* monoclinic Sc$_2$Mn$_2$Sn$_2$C in C2/m: r2SCAN (remark: metallic, and in good metals electrons carry most of the heat) K/G 2.06, longitudinal speed of sound 4.69 km s⁻¹, transverse elastic wave velocity v$_t$ 2.54 km s⁻¹, average speed of sound 2.84 km s⁻¹, characteristic Debye temperature Θ 323 K, κ$_L$,min 0.80 W/(m K)
* Nd2Ni2Al in Immm: r2SCAN (remark: metallic, and in good metals electrons carry most of the heat) K/G 2.93, longitudinal speed of sound 4.14 km s⁻¹, transverse elastic wave velocity v$_t$ 2.00 km s⁻¹, average speed of sound 2.25 km s⁻¹, characteristic Debye temperature Θ 247 K, κ$_L$,min 0.62 W/(m K)